DFT results

MS2 run on H₃INa₄ [Pm-3m] (remark: doubtful: the cell and its end members may not have kept one structure) finished: energy of mixing from NaI and NaH in the Fm-3m structure = 228.5 meV/atom